Re3HS4 (C2/m) was studied in r²SCAN, where its energy above the convex hull equals 0.0 meV/atom, its atomization energy per atom equals 5.14 eV per atom, its theoretical density equals 7.30 g/cm^3 and its heat of formation with spin-orbit effects included equals -0.508 eV per atom.